Computed values

ordered In0.25Al0.75P0.75As0.25 (Pm, monoclinic); HSE06; unit-cell volume (8 atoms) 178.3 Å³
GeOSc3 (Pm-3m, cubic); LDA; unit-cell volume 76.31 Å³; number of atoms in the cell 5
Cu2NiPtSc2Sn2 (P-4m2, tetragonal); PET-OMat-S (machine-learned potential); unit-cell volume 132.7 Å³; number of formula units Z 1
Na6PSb (I4_1/amd, tetragonal); r2SCAN+rVV10; unit-cell volume 736.3 Å³; number of formula units Z 4; volume per atom 23.01 Å³
Ta-Al compound TaAl5 (P6_322, hexagonal); MACE-MPA-0 (machine-learned potential); unit-cell volume 188.8 Å³; number of atoms in the cell 12
ordered InAs0.75P0.25 (P-43m, cubic); r2SCAN; unit-cell volume (8 atoms) 222.1 Å³; volume per atom 27.77 Å³
GeS2Sc2Te2 (Imm2, orthorhombic); PBEsol; unit-cell volume (Z = 2) 336.0 Å³
B2 HfRu (Pm-3m, cubic); PBE; unit-cell volume 34.27 Å³; number of formula units Z 1
ordered AcLuTe0.5S2.5 (Amm2, orthorhombic); PBEsol; unit-cell volume (20 atoms) 507.5 Å³
F12Hg3Sb2 (P-1, triclinic); r2SCAN+D4; unit-cell volume (17 atoms) 289.5 Å³
Hf-Zr-Ti compound Hf2Zr4Ti (C2/m, monoclinic); r2SCAN; unit-cell volume (14 atoms) 311.6 Å³; volume per atom 22.26 Å³
Eu-Pt-Sn compound EuPt5Sn (R-3, rhombohedral); PBE+U; unit-cell volume (hexagonal axes) 803.5 Å³; number of atoms in the cell 42
PbWO4 (I41/amd); PET-MAD-S 1.6 (machine-learned potential); unit-cell volume (24 atoms) 415.4 Å³; volume per atom 17.31 Å³
sodium lithium selenide (Na3LiSe4) (Amm2, orthorhombic); PBEsol; unit-cell volume 439.8 Å³; number of formula units Z 2
Ti-Ni-Pt compound TiNi4Pt (F-43m, cubic); r2SCAN; unit-cell volume 285.9 Å³; number of atoms in the cell 24
wurtzite ZnS (P63mc); PBEsol; unit-cell volume (Z = 2) 77.00 Å³
As2Mg4PRb (P4/mmm, tetragonal); optPBE-vdW; unit-cell volume (Z = 1) 205.8 Å³
Au2Al (Pnnm); r2SCAN; unit-cell volume 492.6 Å³; number of formula units Z 10; volume per atom 16.42 Å³
ordered In0.25Ga0.25Al0.5Sb (R3m, rhombohedral); SevenNet-l3i5 (machine-learned potential); unit-cell volume (hexagonal axes, 24 atoms) 760.1 Å³; volume per atom 31.67 Å³
CrCu4FeS8Sn2 (I-4m2, tetragonal); r2SCAN; unit-cell volume (Z = 2) 637.7 Å³; volume per atom 19.93 Å³
CHfNTi (R3m, rhombohedral); PET-OMat-S (machine-learned potential); unit-cell volume (hexagonal axes, 12 atoms) 132.7 Å³
AlB2-type BaGa2 (P6/mmm); HISS+SOC; unit-cell volume 86.76 Å³; number of formula units Z 1; volume per atom 28.92 Å³
zinc-blende Si0.5Ge0.5; Tersoff (force field); unit-cell volume 170.2 Å³; number of atoms in the cell 8
francium potassium hafnium oxide (FrKHfO3) (Cmcm, orthorhombic); r2SCAN; unit-cell volume (Z = 4) 487.0 Å³; volume per atom 20.29 Å³